First-principles data

## triclinic Sc$_{2}$SiTe$_{5}$ in P1, No. 1
r2SCAN+rVV10 results
unit-cell volume (80 atoms): 2478 Å³

## monoclinic WAlSe$_{4}$ in C2/m, No. 12
DFT-LDA results
unit cell volume: 483.4 Å³
number of atoms in the cell: 24
volume per atom: 20.14 Å³

## KInBiH in P3m1
DFT-LDA results
conventional cell volume (4 atoms): 106.8 Å³

## Ba3Au3Zn2 in Cmcm
GGA-PBEsol results
unit cell volume (Z = 4): 854.7 Å³

## hexagonal SrGa$_{2}$P$_{2}$ in P6$_{3}$/mmc, No. 194
PET-OMAD-S (machine-learned potential) results
unit cell volume: 218.5 Å³
number of atoms in the cell: 10

## Na6Ag4Mg5Si5O20 in I-4
r2SCAN+rVV10 results
cell volume V: 997.6 Å³
number of atoms in the cell: 80

## cubic Ca$_{2}$PCl in Fd$\bar{3}$m, No. 227
HSE results
unit cell volume (64 atoms): 1649 Å³

## MgZr2C in R-3m
r²SCAN results
unit cell volume (hexagonal axes): 226.3 Å³
number of atoms in the cell: 12

## monoclinic Zr$_{2}$TiRh$_{4}$As$_{4}$ in Pm, No. 6
r²SCAN results
cell volume V (11 atoms): 186.7 Å³

## tetragonal Cu$_{8}$Si in I4/mmm, No. 139
r2SCAN+D3(BJ)-ATM results
unit-cell volume (18 atoms): 204.9 Å³
volume per atom: 11.39 Å³

## monoclinic Al$_{3}$Se$_{2}$S$_{2}$ in C2/m, No. 12
PET-OMat-S (machine-learned potential) results
volume of the conventional unit cell: 270.5 Å³
number of formula units Z: 2
volume per atom: 19.32 Å³

## monoclinic TiNbSe$_{4}$ in C2/m, No. 12
GGA-PBEsol results
unit-cell volume: 562.6 Å³
number of atoms in the cell: 24

## orthorhombic IrAsS in Pca2$_{1}$, No. 29
r2SCAN+rVV10 results
unit cell volume: 194.5 Å³
number of atoms in the cell: 12

## Mn3ZnGe2 in P6/mmm
DFT-LDA results
remark: doubtful
unit cell volume (Z = 1): 81.08 Å³

## orthorhombic cesium metaphosphate (CsPO$_{3}$) in Pnma, No. 62
HSE results
unit cell volume (20 atoms): 408.4 Å³

## triclinic Rb$_{4}$CoO$_{4}$ in P$\bar{1}$, No. 2
r2SCAN+U results
unit cell volume (Z = 2): 377.1 Å³

## LiAlTi2O6 in Pmm2
r²SCAN results
volume of the unit cell: 128.3 Å³
number of atoms in the cell: 10
volume per atom: 12.83 Å³

## Na2Li4S3 in I4/mmm
r2SCAN+rVV10 results
unit cell volume (18 atoms): 297.9 Å³

## rhombohedral In$_{2}$NSe in R$\bar{3}$m, No. 166
PET-OMat-S (machine-learned potential) results
volume of the conventional unit cell (hexagonal axes): 224.5 Å³
number of atoms in the cell: 12

## Si3CGe2 in P3m1
PET-OMat-S (machine-learned potential) results
cell volume V: 106.4 Å³
number of formula units Z: 1

## rhombohedral sodium hexachlorostannate (Na$_{2}$SnCl$_{6}$) in R3, No. 146
r²SCAN results
unit cell volume (hexagonal axes): 723.9 Å³
number of atoms in the cell: 27

## beta-cesium sulfate
AM05 results
unit cell volume: 585.2 Å³
number of atoms in the cell: 28
volume per atom: 20.90 Å³

## tetragonal CsBr$_{2}$F in P4/mmm, No. 123
HSE results
volume of the conventional unit cell (Z = 1): 137.6 Å³

## orthorhombic ZrTiGe$_{2}$ in Pmma, No. 51
PET-OMat-S (machine-learned potential) results
unit cell volume: 143.0 Å³
number of formula units Z: 2

## In3TaS4 in I-43m
r2SCAN+rVV10 results
conventional cell volume (16 atoms): 431.0 Å³

## orthorhombic zinc silicon nitride in Pna2$_{1}$, No. 33
PET-MAD-S 1.6 (machine-learned potential) results
unit cell volume (Z = 4): 164.5 Å³

## monoclinic Na$_{4}$B$_{2}$O$_{5}$ in C2/c, No. 15
GGA-PBE results
volume of the unit cell: 519.7 Å³
number of formula units Z: 4
volume per atom: 11.81 Å³

## rhombohedral Mg$_{2}$Hg$_{3}$S$_{4}$Se in R3m, No. 160
GGA-PBE results
unit cell volume (hexagonal axes): 783.6 Å³
number of formula units Z: 3

## cubic Rh$_{3}$PtH in Pm$\bar{3}$m, No. 221
r²SCAN results
cell volume V: 59.10 Å³
number of atoms in the cell: 5

## hexagonal Y$_{2}$Co$_{12}$Si$_{7}$ in P$\bar{6}$, No. 174
r²SCAN results
volume of the conventional unit cell: 258.7 Å³
number of atoms in the cell: 21

## rhombohedral Ti$_{5}$CS$_{4}$ in R$\bar{3}$m, No. 166
r²SCAN results
volume of the unit cell (hexagonal axes): 416.1 Å³
number of formula units Z: 3

## HfZrTi2O8 in P422
GGA-PBEsol results
volume of the conventional unit cell: 124.2 Å³
number of formula units Z: 1
volume per atom: 10.35 Å³